DFT (PBEsol) run on Sc5SeTe4 (#166) finished: volume of the unit cell (hexagonal axes) = 703.7 Å³, number of formula units Z = 3
r2SCAN meta-GGA run on Be4RuNi4Te (#129) finished: cell volume V (20 atoms) = 236.4 Å³
DFT (PBEsol) run on Na2TaNbO6 (Imm2) finished: cell volume V (20 atoms) = 246.5 Å³
DFT (PBEsol) run on ZnNiLa2O6 (#148) finished: unit cell volume (hexagonal axes) = 340.7 Å³, number of formula units Z = 3
DFT (PBEsol) run on GaCuSe2 (#123) finished: unit cell volume = 70.86 Å³, number of formula units Z = 1
revPBE run on SnTiSr2O6 (#87) finished: unit cell volume (20 atoms) = 267.2 Å³
vdW-DF-cx run on Mg2Cu3Bi (R-3m) finished: volume of the conventional unit cell (hexagonal axes) = 323.0 Å³, number of formula units Z = 3
PET-OMAD-S+D3(BJ) (machine-learned potential) run on AlHg2RbTe4 (#23) (remark: doubtful: it relaxed to a cell whose proportions differ from the given one's by over 8%) finished: volume of the unit cell = 518.5 Å³, number of atoms in the cell = 16, volume per atom = 32.40 Å³
r2SCAN+rVV10 run on Zn4Te3Se (#215) finished: volume of the unit cell = 213.2 Å³, number of formula units Z = 1
r2SCAN meta-GGA run on ordered LiAl0.5Ga0.5I4 (#5) finished: cell volume = 990.9 Å³, number of atoms in the cell = 24
r2SCAN meta-GGA run on Zr2GaP (Cmcm) finished: volume of the unit cell (Z = 4) = 303.4 Å³
DFT-LDA run on AlB2N2P (#119) finished: unit cell volume = 109.7 Å³, number of formula units Z = 2, volume per atom = 9.144 Å³
PET-OMAD-S (machine-learned potential) run on tetragonal MoB finished: unit cell volume = 162.6 Å³, number of atoms in the cell = 16
MACE-MPA-0 (machine-learned potential) run on TaRhCu2 (I-4m2) finished: unit cell volume = 111.7 Å³, number of atoms in the cell = 8
optPBE-vdW run on Ga2Au2MgSr (#164) finished: cell volume V = 132.4 Å³, number of formula units Z = 1
r2SCAN meta-GGA run on ZnCd2PbSe4 (#8) finished: volume of the conventional unit cell (Z = 4) = 927.4 Å³
r2SCAN meta-GGA run on RhPdMnS4 (#74) finished: conventional cell volume (Z = 4) = 487.8 Å³
BEEF-vdW run on zinc blende GaP (#216) finished: cell volume V (Z = 4) = 168.0 Å³
DFT-LDA run on Al2PSb (R3m) finished: unit cell volume (hexagonal axes, 12 atoms) = 292.2 Å³
PET-OMat-S (machine-learned potential) run on Co3Al (P-6m2) finished: volume of the unit cell (Z = 1) = 46.21 Å³
HSE06 hybrid DFT run on SrBaS2 (#123) finished: unit cell volume = 121.7 Å³, number of formula units Z = 1
BEEF-vdW run on Sn5PbSe6 (#12) finished: unit cell volume (24 atoms) = 698.5 Å³, volume per atom = 29.10 Å³
TPSS run on cubic BAs (#216) finished: unit cell volume (Z = 4) = 111.2 Å³, volume per atom = 13.90 Å³
MACE-MPA-0 (machine-learned potential) run on Co4Rh (#87) finished: cell volume = 117.9 Å³, number of formula units Z = 2